Simulation summary

* Rb<sub>3</sub>VP<sub>2</sub>O<sub>8</sub> [P-3m1, trigonal]: r2SCAN+U shifted to the HSE06 gap refractive index at long wavelengths 1.68, electronic permittivity 2.82, refractive index at 589 nm 1.70, birefringence at long wavelengths 0.032, birefringence at 589 nm 0.038, Abbe number 38
* CrGa<sub>3</sub>Mg<sub>2</sub>S<sub>8</sub> [R-3m, rhombohedral]: r2SCAN shifted to the HSE06 gap refractive index at long wavelengths 2.52, electronic permittivity 6.36, refractive index at 589 nm 2.69, birefringence at long wavelengths 0.055, birefringence at 589 nm 0.080, onset of direct absorption at 1 per μm 2.94 eV
* PaSc<sub>2</sub>Rb<sub>2</sub>Te<sub>6</sub> [C2/m, monoclinic]: r2SCAN+rVV10 shifted to the HSE06 gap refractive index at long wavelengths 2.40, electronic permittivity 5.78, refractive index at 589 nm 2.67, birefringence at long wavelengths 0.245, birefringence at 589 nm 0.448, onset of direct absorption at 1 per μm 2.07 eV
* C<sub>8</sub>H<sub>12</sub>Br<sub>2</sub>O [P-1, triclinic]: r2SCAN+rVV10 shifted to the HSE06 gap refractive index at long wavelengths 1.72, electronic permittivity 2.94, refractive index at 589 nm 1.74, birefringence at long wavelengths 0.128, birefringence at 589 nm 0.138, Abbe number 50
* AlRb<sub>2</sub>H<sub>5</sub> [P4/mmm, tetragonal]: r2SCAN shifted to the HSE06 gap refractive index at long wavelengths 1.68, electronic permittivity 2.81, refractive index at 589 nm 1.72, birefringence at long wavelengths 0.049, birefringence at 589 nm 0.055, Abbe number 24
* BiBa<sub>2</sub>RbO<sub>5</sub> [Immm, orthorhombic]: r2SCAN shifted to the HSE06 gap refractive index at long wavelengths 1.96, electronic permittivity 3.86, refractive index at 589 nm 2.03, birefringence at long wavelengths 0.067, birefringence at 589 nm 0.078, Abbe number 17
* CdRb<sub>2</sub>H<sub>4</sub> [Pnma, orthorhombic]: r2SCAN shifted to the HSE06 gap refractive index at long wavelengths 1.72, electronic permittivity 2.96, refractive index at 589 nm 1.77, birefringence at long wavelengths 0.004, birefringence at 589 nm 0.005, Abbe number 22
* Sr2Am(PO4)2 [R-3m]: r2SCAN shifted to the HSE06 gap refractive index at long wavelengths 1.80, electronic permittivity 3.25, refractive index at 589 nm 1.85, birefringence at long wavelengths 0.006, birefringence at 589 nm 0.017, onset of direct absorption at 1 per μm 2.83 eV
* Mo<sub>3</sub>Zn<sub>2</sub>Ag<sub>2</sub>O<sub>12</sub> [P1, triclinic]: r2SCAN shifted to the HSE06 gap refractive index at long wavelengths 2.08, electronic permittivity 4.33, refractive index at 589 nm 2.15, birefringence at long wavelengths 0.033, birefringence at 589 nm 0.040, Abbe number 22
* PtBa<sub>3</sub>S<sub>2</sub> [Immm, orthorhombic]: r2SCAN+rVV10 shifted to the HSE06 gap refractive index at long wavelengths 2.52, electronic permittivity 6.35, refractive index at 589 nm 2.85, birefringence at long wavelengths 0.063, birefringence at 589 nm 0.147, onset of direct absorption at 1 per μm 2.58 eV
* C<sub>10</sub>H<sub>16</sub>N<sub>2</sub>O<sub>7</sub> [P1, triclinic]: r2SCAN+rVV10 shifted to the HSE06 gap refractive index at long wavelengths 1.64, electronic permittivity 2.71, refractive index at 589 nm 1.68, birefringence at long wavelengths 0.183, birefringence at 589 nm 0.213, Abbe number 28
* AgInP2O7 [P21/c]: r2SCAN shifted to the HSE06 gap refractive index at long wavelengths 1.68, electronic permittivity 2.83, refractive index at 589 nm 1.70, birefringence at long wavelengths 0.017, birefringence at 589 nm 0.018, Abbe number 64
* C10H14CdN4O4 [P-1]: r2SCAN+rVV10 shifted to the HSE06 gap refractive index at long wavelengths 1.67, electronic permittivity 2.78, refractive index at 589 nm 1.69, birefringence at long wavelengths 0.240, birefringence at 589 nm 0.257, Abbe number 42
* Ca<sub>2</sub>SrPo<sub>3</sub> [Immm, orthorhombic]: r2SCAN+rVV10 shifted to the HSE06 gap refractive index at long wavelengths 2.63, electronic permittivity 6.89, refractive index at 589 nm 2.96, birefringence at long wavelengths 0.001, birefringence at 589 nm 0.003, onset of direct absorption at 1 per μm 2.46 eV
* AlInBeSe<sub>4</sub> [I-4, tetragonal]: r2SCAN shifted to the HSE06 gap refractive index at long wavelengths 2.46, electronic permittivity 6.07, refractive index at 589 nm 2.63, birefringence at long wavelengths 0.050, birefringence at 589 nm 0.063, onset of direct absorption at 1 per μm 2.65 eV
* Cu<sub>2</sub>Nd<sub>2</sub>Ba<sub>4</sub>O<sub>9</sub> [P-4n2, tetragonal]: r2SCAN shifted to the HSE06 gap refractive index at long wavelengths 2.05, electronic permittivity 4.19, refractive index at 589 nm 2.12, birefringence at long wavelengths 0.238, birefringence at 589 nm 0.349, Abbe number 16
* RuCuRbF<sub>6</sub> [C2/c, monoclinic]: r2SCAN shifted to the HSE06 gap refractive index at long wavelengths 1.76, electronic permittivity 3.11, refractive index at 589 nm 2.07, birefringence at long wavelengths 0.183, birefringence at 589 nm 0.497, onset of direct absorption at 1 per μm 2.43 eV
* C<sub>6</sub>H<sub>18</sub>Mn<sub>2</sub>O<sub>16</sub> [P-1, triclinic]: r2SCAN+U+rVV10 shifted to the HSE06 gap refractive index at long wavelengths 1.58, electronic permittivity 2.49, refractive index at 589 nm 1.59, birefringence at long wavelengths 0.135, birefringence at 589 nm 0.143, Abbe number 57
* K<sub>3</sub>RbSb<sub>2</sub>O<sub>5</sub> [Cm, monoclinic]: r2SCAN shifted to the HSE06 gap refractive index at long wavelengths 1.77, electronic permittivity 3.12, refractive index at 589 nm 1.82, birefringence at long wavelengths 0.074, birefringence at 589 nm 0.087, Abbe number 20
* NbGaPbO<sub>5</sub> [C2/c, monoclinic]: r2SCAN shifted to the HSE06 gap refractive index at long wavelengths 2.22, electronic permittivity 4.94, refractive index at 589 nm 2.31, birefringence at long wavelengths 0.072, birefringence at 589 nm 0.082, Abbe number 19
* C₃H₇ClOSn [P2₁/c]: r2SCAN+rVV10 shifted to the HSE06 gap refractive index at long wavelengths 1.80, electronic permittivity 3.22, refractive index at 589 nm 1.84, birefringence at long wavelengths 0.044, birefringence at 589 nm 0.054, Abbe number 25
* Na₃ScU₂N₆ [C2/m]: r2SCAN shifted to the HSE06 gap refractive index at long wavelengths 2.51, electronic permittivity 6.32, refractive index at 589 nm 2.70, birefringence at long wavelengths 0.504, birefringence at 589 nm 0.616, Abbe number 9.5
* Ta<sub>2</sub>LaO<sub>5</sub>N [Pc, monoclinic]: r2SCAN shifted to the HSE06 gap refractive index at long wavelengths 2.28, electronic permittivity 5.20, refractive index at 589 nm 2.36, birefringence at long wavelengths 0.176, birefringence at 589 nm 0.220, Abbe number 20
* C8H6Br2Cu2N4 [P21/c]: r2SCAN+rVV10 shifted to the HSE06 gap refractive index at long wavelengths 2.28, electronic permittivity 5.19, refractive index at 589 nm 2.76, birefringence at long wavelengths 0.589, birefringence at 589 nm 1.331, onset of direct absorption at 1 per μm 1.79 eV
* Ba5Cd2As4O2 [C2/m]: r2SCAN+rVV10 shifted to the HSE06 gap refractive index at long wavelengths 2.94, electronic permittivity 8.66, refractive index at 589 nm 3.57, birefringence at long wavelengths 0.196, birefringence at 589 nm 0.382, onset of direct absorption at 1 per μm 0.85 eV
* Zn2GeO4 [P4122]: r2SCAN shifted to the HSE06 gap refractive index at long wavelengths 1.89, electronic permittivity 3.59, refractive index at 589 nm 1.92, birefringence at long wavelengths 0.002, birefringence at 589 nm 0.002, Abbe number 42 [measured: Zn2GeO4 (hexagonal, R-3): refractive index 1.802 (at 589 nm, along c)]
* BiCa<sub>2</sub>TlCl<sub>8</sub> [P2/m, monoclinic]: r2SCAN+rVV10 shifted to the HSE06 gap refractive index at long wavelengths 1.88, electronic permittivity 3.52, refractive index at 589 nm 1.93, birefringence at long wavelengths 0.016, birefringence at 589 nm 0.013, Abbe number 23
* GdLiSeS [R3m, rhombohedral]: r2SCAN shifted to the HSE06 gap refractive index at long wavelengths 2.44, electronic permittivity 5.94, refractive index at 589 nm 2.61, birefringence at long wavelengths 0.109, birefringence at 589 nm 0.143, onset of direct absorption at 1 per μm 3.25 eV
* PdAgO<sub>2</sub> [I4<sub>1</sub>22, tetragonal]: r2SCAN shifted to the HSE06 gap refractive index at long wavelengths 3.66, electronic permittivity 13.4, refractive index at 589 nm 2.32, birefringence at long wavelengths 0.586, birefringence at 589 nm 0.345, onset of direct absorption at 1 per μm 1.46 eV
* CuK<sub>2</sub>Br<sub>2</sub>Cl<sub>2</sub> [Fmmm, orthorhombic]: r2SCAN+rVV10 shifted to the HSE06 gap refractive index at long wavelengths 1.76, electronic permittivity 3.10, refractive index at 589 nm 1.90, birefringence at long wavelengths 0.281, birefringence at 589 nm 0.452, onset of direct absorption at 1 per μm 2.56 eV
* C<sub>11</sub>H<sub>16</sub>Cl<sub>4</sub> [P2<sub>1</sub>, monoclinic]: r2SCAN+rVV10 shifted to the HSE06 gap refractive index at long wavelengths 1.68, electronic permittivity 2.83, refractive index at 589 nm 1.70, birefringence at long wavelengths 0.031, birefringence at 589 nm 0.035, Abbe number 46
* Na2CeI6 [R-3]: r2SCAN+rVV10 shifted to the HSE06 gap refractive index at long wavelengths 2.12, electronic permittivity 4.48, refractive index at 589 nm 2.48, birefringence at long wavelengths 0.022, birefringence at 589 nm 0.047, onset of direct absorption at 1 per μm 2.27 eV